Calculated properties

r2SCAN predicts that Ti4Si2N7 (R-3m) has a magnetic moment per formula unit of 0.00 μB.
HSE12 gives PtCo2FeN (P4/mmm) a net magnetic moment of 7.26 μB/formula unit.
r2SCAN gives Ga3Ni4Mn (P4/mmm) a net moment of 0.00 μB per formula unit.
r2SCAN gives MnCuLa2Se5 (Cmc21) a magnetic moment of 4.05 μB per formula unit.
r2SCAN predicts that Mo7BiGdCa7Sr8Ba8O48 (P1) (remark: the magnetic order is undecided) has a magnetic moment of 7.00 μB per formula unit.
r2SCAN+rVV10 predicts that Rh2Pt7Te8 (R3m) has a net moment of 0.00 μB/formula unit.
r2SCANh gives gamma-cuprous iodide a magnetic moment per formula unit of 0.00 μB.
HSE06 predicts that ScTiB2O6 (P21/c) (remark: the magnetic order is undecided) has a net magnetic moment of 1.0 μB per formula unit.
r2SCAN predicts that Zn17Nb2 (R-3m) has a total spin moment of 0.00 μB/formula unit.
r2SCAN+rVV10 predicts that Tl2Sb2S (R-3m) has a magnetic moment per formula unit of 0.00 μB.
r2SCAN+rVV10 predicts that Zr6ZnN4 (Cmcm) has a net magnetic moment of 0.00 μB/formula unit.
r2SCAN predicts that Pd16Zr6Si7 (R3m) has a total magnetic moment per formula unit of 0.00 μB.
SOGGA predicts that Co2Ni2GeSi (P4mm) (remark: another spin order may be lower) has a net magnetic moment of 0.62 μB per formula unit.
r2SCAN+rVV10 predicts that GeSb4S4 (P-3m1) has a total magnetic moment of 0.00 μB/formula unit.
r2SCAN gives ZnMgSc2Si2 (Immm) a magnetic moment of 0.00 μB per formula unit.
PBEsol gives GaAl3Ru4Mn4Nb4 (P-43m) (remark: another spin order may be lower) a magnetic moment per formula unit of 3.64 μB.
r2SCAN gives ZrTi4S8 (R-3m) a total magnetic moment of 0.83 μB/formula unit.
PBEsol predicts that Nb2Cu3O8 (P-1) has a magnetic moment per formula unit of 0.00 μB.
r2SCAN predicts that CdTa18Ge11 (C2) has a net moment of 0.00 μB per formula unit.
r2SCAN predicts that FeCaK2F7 (Imma) (remark: another spin order may be lower) has a net magnetic moment per formula unit of 5.00 μB.
r2SCAN predicts that Er2Ba3O5Cl2 (I4/mmm) (remark: 4f moments left out) has a net magnetic moment of 0.00 μB/formula unit.
r2SCAN+rVV10 gives MnNi6Ge (P4/mmm) a magnetic moment per formula unit of 6.43 μB.
r2SCAN gives Sn2Ag2Ba (I4/mmm) a magnetic moment of 0.00 μB/formula unit.
r2SCAN gives Au2Ag3Rb (Cmmm) a magnetic moment per formula unit of 0.00 μB.
PBE+U predicts that SnPb2Mn2O8 (C2) (remark: another spin order may be lower) has a net magnetic moment of 4.00 μB per formula unit.
r2SCAN predicts that europium diselenide (P4/nmm) has a magnetic moment of 6.3 μB per formula unit.
r2SCAN gives NiThGe (P63/mmc) a magnetic moment per formula unit of 0.00 μB.
r2SCAN gives Ca2TbRuO6 (P21/c) (remark: 4f moments left out) a magnetic moment of 0.00 μB/formula unit.
r2SCAN gives CuAu-type copper indium disulfide a total spin moment per formula unit of 0.00 μB.
r2SCAN gives KTcO5P (Fdd2) a net moment of 0.00 μB/formula unit.
r2SCAN+U predicts that TiGdO3 (Cmcm) has a total spin moment per formula unit of 0.00 μB.
HSE06 gives MnLi2GeSe4 (I-42m) (remark: another spin order may be lower) a magnetic moment of 5.00 μB/formula unit.